{"formula": "face-centered cubic Ru", "xc": "r2SCAN", "unit-cell volume [Å³]": 54.24, "number of atoms in the cell": 4}